Computed values

With r²SCAN, we obtain for a tantalum hemicarbide contact to β-Ga<sub>2</sub>O<sub>3</sub>(100) an energy per unit interface area of 0.40 J/m^2.
With r2SCAN+rVV10, we obtain for Si<sub>0.93</sub>Al<sub>0.07</sub>O<sub>0.12</sub>N<sub>1.23</sub> glass (remark: a learned potential made the glass; this method failed its lab check; its conductivities tend to be low) a κ<sub>AF</sub>(600 K) of 1.88 W/(m·K).
With evGW@r2SCAN, we obtain for Mo substituting for Bi in GeBi2Te4 (R-3m) (1 in 8) a calculated width of the largest electronic gap close to E<sub>F</sub> of 0.611 eV and a calculated highest occupied to lowest unoccupied eigenvalue gap of 0.611 eV. In experiments on undoped GeBi2Te4 (R-3m), the band gap is 0.2 eV (0 K).
With r²SCAN, we obtain for HfCu2P2 (P-3m1) a mean atomic volume of 15.2 Å³/atom.
Calculations on Ca<sub>2</sub>MgBi<sub>2</sub> (Cmc2<sub>1</sub>) with HSE06 with spin–orbit coupling yield an undoped conductivity σ along lattice vector a divided by scattering time τ at 300 K of 0.020 ×10¹⁸ per Ω m s, an undoped conductivity σ along lattice vector a divided by scattering time τ at 600 K of 0.43 ×10¹⁸ per Ω m s, an undoped conductivity σ along lattice vector a divided by scattering time τ at 900 K of 1.6 ×10¹⁸ per Ω m s, an undoped conductivity σ along lattice vector b divided by scattering time τ at 600 K of 0.22 ×10¹⁸ per Ω m s and an undoped conductivity σ along lattice vector b divided by scattering time τ at 900 K of 0.71 ×10¹⁸ per Ω m s.
With PET-OMAD-S (machine-learned potential), we obtain for Si substituting for As (site 2 of 3) in Ga6As5Sb (Pmm2) (1 in 20) an energy of substitution of 0.99 eV.
With r²SCAN, we obtain for HfRhIrIn (F-43m) a Hf 5d orbital occupancy per atom of 2.9, an occupied Hf 5d band center relative to the Fermi level of -3.55 eV, a Rh 4d orbital occupancy per atom of 8.4, an occupied Rh 4d band center relative to the Fermi level of -3.00 eV, an Ir 5d orbital occupancy per atom of 8.0 and an occupied Ir 5d band center relative to the Fermi level of -3.29 eV.
Calculations on a tellurium monovacancy in NaCl-type barium monotelluride with r2SCAN+rVV10 with HSE06 band edges (remark: further charges may be stable) yield a trap level E<sub>t</sub> − E<sub>v</sub> (+2/+1) of 1.15 eV, a trap depth E<sub>c</sub> − E<sub>t</sub> (+2/+1) of 1.16 eV, a trap level E<sub>t</sub> − E<sub>v</sub> (+1/0) of 2.25 eV and a trap depth E<sub>c</sub> − E<sub>t</sub> (+1/0) of 0.05 eV.
Calculations on YSc3Al8 (R3m) with r²SCAN yield an average Bader charge of Y of 1.37 e, an average Bader charge of Sc of 1.36 e and an average Bader charge of Al of -0.68 e.
With r²SCAN, we obtain for Ba<sub>2</sub>Pt<sub>6</sub>GaSn (C2/m) a wavelength at the reflectance minimum of 740 nm and a reflectivity at the dip of 51 %.
With r²SCAN, we obtain for MnPd<sub>4</sub>Au (Cmmm) a (V<sub>xx</sub> − V<sub>yy</sub>)/V<sub>zz</sub> at the Mn site of 1, a magnitude of the Mn quadrupole coupling constant of 3.34 MHz and a highest Mn NQR frequency of 0.885 MHz.
With r2SCAN shifted to the HSE06 gap, we obtain for palladous sulfate (P4<sub>2</sub>/m) a zero-frequency electronic refractive index of 1.89, a high-frequency dielectric constant of 3.57, a refractive index n (λ = 589 nm) of 1.95, a long-wavelength birefringence of 0.189, a Δn at 589 nm of 0.229 and an Abbe number of 19.